Calculated properties

1. tetragonal Ta2V5 (I4/mmm, tetragonal): PBEsol volume of the conventional unit cell 201.3 Å³, number of formula units Z 2
2. rhombohedral Eu2IrPt3 (R-3m, rhombohedral): PBEsol volume of the conventional unit cell (hexagonal axes) 332.8 Å³, number of formula units Z 3